First-principles data

- Pd2Nb [I4/mmm]: r2SCAN meta-GGA L* value 76, color coordinate a* -1, color parameter b* -4, C*ab 4
- Ti2Lu2O7 [P21]: r2SCAN meta-GGA conduction-band Fröhlich electron–phonon coupling constant 5.76, Fröhlich electron-phonon coupling parameter for holes 4.38, polaron binding energy for holes 356 meV, average longitudinal optical (LO) phonon energy 75 meV